First-principles data

1. α-quartz silicon dioxide [#154], As-Mg pair (AsSi–MgSi): PBE0 (remark: the host may rearrange around As_Si–Mg_Si(+2); the host may rearrange around As_Si–Mg_Si(+1)) E(2+/+) - E_VBM 1.00 eV
2. BaMgBiF [#129], Co-for-Mg substitution (CoMg): r2SCAN+rVV10 with HSE06 band edges E(0/-) - E_VBM 0.64 eV, E_CBM - E(0/-) 0.86 eV
3. Er3CuSnS7 [#173], vacancy on the S sublattice (VS), site 6c at 0.08 0.56 0.25: DD-RSH-CAM (remark: further charges may be stable; 4f levels left out) E(2+/0) - E_VBM 1.15 eV, E_CBM - E(2+/0) 1.72 eV
4. C-type yttrium(III) oxide, F-H pair (F_{O}–H_{i}): DFT-r2SCAN E(2+/0) - E_VBM 2.33 eV, E(0/-) - E_VBM 4.54 eV, E(-/2-) - E_VBM 4.80 eV
5. yttrium scandate (YScO3) [#73], Y self-interstitial (Y_{i}): DFT-HSE06 E(2+/+) - E_VBM 4.56 eV, E_CBM - E(2+/+) 1.08 eV, E(+/0) - E_VBM 4.92 eV, E_CBM - E(+/0) 0.71 eV
6. Mg2GaPN4 [Pmn21], Li on Mg's site: DFT-HSE06 (remark: further charges may be stable) E(0/-) - E_VBM 0.73 eV, E_CBM - E(0/-) 3.31 eV
7. Mg5ZnO6 [#12], Al-for-Zn substitution (AlZn): r2SCAN with HSE06 band edges E(+/0) - E_VBM 5.46 eV, E_CBM - E(+/0) 0.04 eV
8. C7H10Al3FNO12P3 [#2], vacancy on the P sublattice (VP), site 2i at 0.35 0.83 0.86: DFT-HSE06 E(2+/+) - E_VBM 0.68 eV, E_CBM - E(2+/+) 4.50 eV, E(+/0) - E_VBM 2.75 eV, E_CBM - E(+/0) 2.44 eV, E(0/-) - E_VBM 3.49 eV, E_CBM - E(0/-) 1.69 eV
9. Sr2GaSbO6 [I4/m], Sr vacancy: DFT-HSE06 E(2+/-) - E_VBM 0.53 eV, E_CBM - E(2+/-) 2.70 eV, E(-/2-) - E_VBM 0.67 eV, E_CBM - E(-/2-) 2.57 eV
10. Mg2InPN4 [#31], vacancy on the N sublattice (VN), site 4b at 0.21 0.82 0.1: DFT-HSE06 E(0/-) - E_VBM 2.93 eV, E_CBM - E(0/-) 0.28 eV
11. vanadia (V2O5) [#62], Ce-for-vanadium substitution (Ce_{V}), site 4c at 0.07 0.25 0.11: r2SCAN+rVV10 with HSE06 band edges E(+/0) - E_VBM 1.80 eV, E_CBM - E(+/0) 1.76 eV, E(0/-) - E_VBM 1.84 eV, E_CBM - E(0/-) 1.72 eV
12. amorphous La2Hf2O7, O vacancy, mean over sites: DFT-r2SCAN (remark: the same calculation in HSE06 failed its lab check; a learned potential made the glass) E(2+/+) - E_VBM 2.98 eV, E(+/0) - E_VBM 3.34 eV, E(0/-) - E_VBM 3.78 eV, E(-/2-) - E_VBM 4.02 eV, E(0/2-) - E_VBM 3.90 eV
13. InGaZnO4 [P2/m], Mg on Zn's site next to N on O's site, an ordered alloy: DFT-HSE06 (remark: Mg_Zn–N_O(+4) has rearranged away from the named sites; Mg_Zn–N_O(+4) may not be converged) E(4+/0) - E_VBM 0.92 eV, E_CBM - E(4+/0) 2.06 eV
14. CdIn2GeAs4 [#121], Ge antisite on the In site (GeIn): r2SCAN+rVV10 with HSE06 band edges E(+/0) - E_VBM 0.46 eV, E_CBM - E(+/0) 0.00 eV
15. Mg3Nb2O8 [#64], O self-interstitial (O_{i}): r2SCAN with HSE06 band edges E(2+/+) - E_VBM 0.86 eV, E_CBM - E(2+/+) 5.25 eV, E(+/0) - E_VBM 2.29 eV, E_CBM - E(+/0) 3.82 eV, E(0/-) - E_VBM 3.03 eV, E_CBM - E(0/-) 3.08 eV
16. MgInAlTe4 [#82], Zn-for-In substitution (ZnIn): DFT-HSE06 (remark: further charges may be stable) E(0/-) - E_VBM 0.37 eV, E_CBM - E(0/-) 1.82 eV